DFT results

r2SCAN, quasi-harmonic to first order, at constant pressure, with the electrons' part, if any predicts that Ba2LaMn3O7 (Pmmm) has a constant-pressure heat capacity Cp at room temperature computed with the r2SCAN functional of 286 J/(mol K).